Simulation summary

DFT (PBEsol) predicts that TlCdN₃O₆ (space group R3) has a unit cell volume (hexagonal axes) of 457.5 Å³ and a number of formula units Z of 3.